Calculated properties

Nb2Co2Pt (P4/mbm); r2SCAN; plasma frequency 2.84 eV; root-mean-square Fermi velocity 3.08 ×10⁵ m/s; ρ_0λ product 20.5 ×10⁻¹⁶ Ω m²; smallest principal plasma frequency 2.31 eV; largest principal plasma frequency 3.68 eV; resistivity scaling figure of merit ρλ for the best axis 13.4 ×10⁻¹⁶ Ω m²